Simulation summary

Crystal & Space group & Method & Result \\
\hline
Ti4MoC5 & R-3m & r2SCAN & ΔE$_{hull}$ 48 meV/atom; atomisation energy per atom 7.04 eV atom⁻¹; N(E$_F$) 0.21 per eV per atom; band value of the electronic specific heat coefficient 5.0 mJ/(mol K²); density 5.68 g/cm³ \\
TbEuLiS$_3$ & C2/m, No. 12 & r2SCAN & ΔE$_{hull}$ 1 meV/atom; N(E$_F$) 0.26 per eV per atom; band value of the electronic specific heat coefficient 3.66 mJ/(mol K²); density 5.22 g/cm³; M$_{tot}$ (excl. Tb 4f) 0.00 μB per formula unit \\
Al$_6$Ir & Cmcm, No. 63 & r2SCAN & ΔE$_{hull}$ 64 meV/atom; atomisation energy per atom 4.46 eV atom⁻¹; N(E$_F$) 0.33 per eV per atom; band value of the electronic specific heat coefficient 5.46 mJ/(mol K²); density 5.39 g/cm³; formation energy per atom including spin-orbit coupling -0.361 eV atom⁻¹ \\
Ag$_2$RuLa$_8$ & C2/m, No. 12 & r2SCAN & ΔE$_{hull}$ 45 meV/atom; atomisation energy per atom 4.12 eV atom⁻¹; N(E$_F$) 1.07 per eV per atom; band value of the electronic specific heat coefficient 27.8 mJ/(mol K²); density 6.84 g/cm³ \\
Sn$_2$Ag$_6$Mg & P4$_2$/mnm, No. 136 & r2SCAN & ΔE$_{hull}$ 45 meV/atom; atomisation energy per atom 2.84 eV atom⁻¹; N(E$_F$) 0.28 per eV per atom; band value of the electronic specific heat coefficient 6.03 mJ/(mol K²); density 8.89 g/cm³; formation energy per atom including spin-orbit coupling -0.012 eV atom⁻¹ \\
Fe$_5$Hf$_3$P$_4$ & Pm, No. 6 & r2SCAN & ΔE$_{hull}$ 46 meV/atom; atomisation energy per atom 5.44 eV atom⁻¹; N(E$_F$) 0.41 per eV per atom; band value of the electronic specific heat coefficient 11.5 mJ/(mol K²); density 9.75 g/cm³; formation energy per atom including spin-orbit coupling -0.779 eV atom⁻¹ \\
Na4Pu3VS8 & R-3m & r2SCAN & ΔE$_{hull}$ 22 meV/atom; atomisation energy per atom 4.41 eV atom⁻¹; N(E$_F$) 0.65 per eV per atom; band value of the electronic specific heat coefficient 24.6 mJ/(mol K²); density 5.25 g/cm³; formation energy per atom including spin-orbit coupling -1.758 eV atom⁻¹ \\
Pd$_5$V & Amm2, No. 38 & r2SCAN & ΔE$_{hull}$ 42 meV/atom; atomisation energy per atom 4.38 eV atom⁻¹; N(E$_F$) 0.89 per eV per atom; band value of the electronic specific heat coefficient 12.54 mJ/(mol K²); density 10.97 g/cm³ \\
ScMg & Pmmn & r2SCAN & ΔE$_{hull}$ 14 meV/atom; atomisation energy per atom 2.89 eV atom⁻¹; N(E$_F$) 0.99 per eV per atom; band value of the electronic specific heat coefficient 4.68 mJ/(mol K²); density 2.44 g/cm³ \\
Ca4Pd2Ga3 & C2/m & r2SCAN & ΔE$_{hull}$ 106 meV/atom; atomisation energy per atom 3.37 eV atom⁻¹; N(E$_F$) 0.44 per eV per atom; band value of the electronic specific heat coefficient 9.45 mJ/(mol K²); density 4.50 g/cm³ \\
CoLa$_2$CaSr & P4/mmm, No. 123 & r2SCAN & ΔE$_{hull}$ 93 meV/atom; atomisation energy per atom 3.24 eV atom⁻¹; N(E$_F$) 0.80 per eV per atom; band value of the electronic specific heat coefficient 9.40 mJ/(mol K²); density 4.34 g/cm³ \\
SnIn$_2$Au$_3$ & P2$_1$/m, No. 11 & r2SCAN & ΔE$_{hull}$ 65 meV/atom; atomisation energy per atom 3.22 eV atom⁻¹; N(E$_F$) 0.36 per eV per atom; band value of the electronic specific heat coefficient 5.04 mJ/(mol K²); density 11.47 g/cm³; formation energy per atom including spin-orbit coupling -0.170 eV atom⁻¹ \\
Zn$_{17}$HfCa & R3m, No. 160 & r2SCAN & ΔE$_{hull}$ 32 meV/atom; atomisation energy per atom 1.93 eV atom⁻¹; N(E$_F$) 0.23 per eV per atom; band value of the electronic specific heat coefficient 10.5 mJ/(mol K²); density 7.68 g/cm³; formation energy per atom including spin-orbit coupling -0.166 eV atom⁻¹ \\
Zn$_{17}$AgZr & R3m, No. 160 & r2SCAN & ΔE$_{hull}$ 26 meV/atom; atomisation energy per atom 1.86 eV atom⁻¹; N(E$_F$) 0.23 per eV per atom; band value of the electronic specific heat coefficient 10.3 mJ/(mol K²); density 7.64 g/cm³ \\
Au$_7$Ag$_2$ & P-62m, No. 189 & r2SCAN & ΔE$_{hull}$ 42 meV/atom; atomisation energy per atom 3.31 eV atom⁻¹; N(E$_F$) 0.25 per eV per atom; band value of the electronic specific heat coefficient 5.40 mJ/(mol K²); density 16.7 g/cm³; formation energy per atom including spin-orbit coupling -0.008 eV atom⁻¹ \\
LiCr2N3 & Cmcm & r2SCAN & ΔE$_{hull}$ 117 meV/atom; atomisation energy per atom 4.47 eV atom⁻¹; N(E$_F$) 0.28 per eV per atom; band value of the electronic specific heat coefficient 3.96 mJ/(mol K²); density 4.23 g/cm³ \\